First-principles data

We ran HSE06 on Li5NBr2 in Immm and found that its computed Eg is 3.33 eV.
We ran r2SCAN on Pt5Al2Ge in Pbam and found that its DOS(EF) (with SOC) is 0.42 per eV per atom.
When Sr3Pt2Cu4 in C2/m is calculated with r2SCAN, the stiffness coefficient c46 is 1.5 GPa.
When magnesium aluminate in Pnma is calculated with r2SCAN, the mh* along c is 0.95 m_0, the hole effective mass along a is 1.6 m_0 and the hole eff. mass (b direction) is 6.0 m_0.
When yttrium niobate in P2/c is calculated with r2SCAN (remark: without LO-TO splitting), the top zone-centre optical mode is 806 cm^-1. As measured, YNbO4 (M fergusonite (monoclinic), C2/c) has a highest zone-centre phonon of 815 cm⁻¹ (powder, Raman-active modes only, Raman spectroscopy).
We ran r2SCAN on YSiBO5 in P3_1 (300 K) and found that its median mean free path of heat carriers is 18 nm, its median speed of heat-carrying phonons is 3.8 km s⁻¹ and its median τph (heat carriers) is 5.2 ps.
We ran r2SCAN on TaFeGe in Pnma and found that its rms vibrational amplitude of tantalum along a single axis at T = 0 K is 0.029 Å, its rms vibrational amplitude of iron along a single axis at T = 0 K is 0.041 Å and its rms vibrational amplitude of germanium along a single axis at T = 0 K is 0.036 Å.
When HfPt6Zn in P4/mmm is calculated with r2SCAN, the ⟨q_Bader⟩(Hf) is 2.01 e, the ⟨q_Bader⟩(Pt) is -0.46 e and the ⟨q_Bader⟩(Zn) is 0.76 e.
We ran r2SCAN on ordered Sr0.5Ca0.5MgIn2 in R-3m and found that its G is 19.1 GPa, its Young's modulus of elasticity is 48.2 GPa, its Poisson coefficient is 0.26, its mass per unit volume is 4.66 g cm⁻³, its incompressibility K is 31.0 GPa and its universal anisotropic index is 3.0.
When Sc5Ru2 in C2/c is calculated with r2SCAN, the reflectivity (450 nm) is 54 %, the reflectivity (550 nm) is 53 %, the reflectivity (633 nm) is 51 % and the reflectivity (650 nm) is 51 %.
When Sr4CaTa3O12 in Im-3m is calculated with r2SCAN, the Vzz(Sr) is -0.48 ×10²¹ V/m², the quadrupole asymmetry parameter for strontium is 0.00, the magnitude of the Sr quadrupole coupling constant is 3.52 MHz, the highest Sr NQR frequency is 0.587 MHz, the Vzz(Ca) is 0.00 ×10²¹ V/m² and the Vzz(Ta) is -54.2 ×10²¹ V/m².
When SrLa2Au in P4mm is calculated with HSE06 (remark: doubtful: it includes the strain energy of another functional's geometry), the formation energy is -0.30 eV atom⁻¹.